DFT results

Rb3MgInSn3 in P212121 was studied in HSEsol, where its unit cell volume equals 1305 Å³ and its number of atoms in the cell equals 32.
Within r2SCAN+D4, ScAlO3 perovskite is found to have a volume of the unit cell (20 atoms) of 184.2 Å³.
Li2CO3 in Cm was studied in HSE06, where its cell volume V equals 113.3 Å³ and its number of atoms in the cell equals 12.
Within r2SCAN, Sc3Zr2N4 in R-3m is found to have a volume of the conventional unit cell (hexagonal axes) of 355.9 Å³ and a number of atoms in the cell of 27.
Within PBE, Fe4P in Pm-3m (remark: doubtful) is found to have a cell volume of 71.93 Å³ and a number of atoms in the cell of 5.
Sc2TiSnN in P4/mmm was studied in r2SCAN, where its cell volume equals 83.18 Å³ and its number of formula units Z equals 1.
Within PET-MAD-S 1.6 (machine-learned potential), Nb2Ti2BiSb in I4mm is found to have a unit cell volume of 248.4 Å³ and a number of formula units Z of 2.
Within r2SCAN, TiO2 in P42/nmc is found to have a volume of the conventional unit cell (6 atoms) of 59.03 Å³.
Zn2SSe in P-4m2 was studied in PBEsol, where its volume of the conventional unit cell equals 83.14 Å³ and its number of formula units Z equals 1.
Cu2GaAlSeS3 in P1 was studied in PBEsol, where its volume of the conventional unit cell equals 151.3 Å³ and its number of formula units Z equals 1.
Within PET-OMat-S (machine-learned potential), SrMg2N2 in P-3m1 is found to have a unit cell volume of 73.61 Å³ and a number of atoms in the cell of 5.
Within r2SCAN, Cu3SiO3 in Pmc21 is found to have a unit cell volume (Z = 8) of 745.4 Å³.